Simulation summary

tetrahedrite Cu12S13Sb4 / HSE06+D3 / unit cell volume: 1059 Å³ / number of formula units Z: 2
GeOsSe in P21/c / r2SCAN+rVV10 / unit cell volume: 207.7 Å³ / number of formula units Z: 4 / volume per atom: 17.31 Å³
FeRuSbO6 in P42nm / r2SCAN+U / unit cell volume (Z = 2): 196.9 Å³
scandium niobate in C2/c / MACE-MPA-0 (machine-learned potential) / unit cell volume: 275.0 Å³ / number of atoms in the cell: 24
B2Rh in Pmmn / PBEsol / unit cell volume (Z = 2): 54.62 Å³
ScB2C2 in Pbam / r²SCAN / unit cell volume: 184.6 Å³ / number of atoms in the cell: 20
Cs2KRbAu2P2 in Pm / SevenNet-l3i5 (machine-learned potential) / unit cell volume: 272.9 Å³ / number of formula units Z: 1
Na2TaNbO6 in R3 / SevenNet-l3i5+D3(BJ) (machine-learned potential) / unit cell volume (hexagonal axes): 362.7 Å³ / number of formula units Z: 3
In3Se in R-3m / r2SCAN+rVV10 / unit cell volume (hexagonal axes): 313.6 Å³ / number of atoms in the cell: 12
Ba2O4Sc in I4/mmm / PBEsol / unit cell volume (14 atoms): 226.8 Å³
Hf5SSe9 in Cm / PET-OMat-S+D3(BJ) (machine-learned potential) / unit cell volume: 721.1 Å³ / number of formula units Z: 2
Au5Ag in R32 / optB86b-vdW / unit cell volume (hexagonal axes): 314.1 Å³ / number of formula units Z: 3
bismuth(III) telluride in R-3m / PBE+D3(BJ) / unit cell volume (hexagonal axes): 504.6 Å³ / number of formula units Z: 3
CdMg2N2 in C2/m / r²SCAN / unit cell volume: 290.3 Å³ / number of atoms in the cell: 20 / volume per atom: 14.51 Å³
As4Ho2MgZr in P4/mmm / r²SCAN / unit cell volume: 179.0 Å³ / number of atoms in the cell: 8
Cr2Al in I4/mcm / vdW-DF3-opt2 / unit cell volume: 156.5 Å³ / number of atoms in the cell: 12 / volume per atom: 13.04 Å³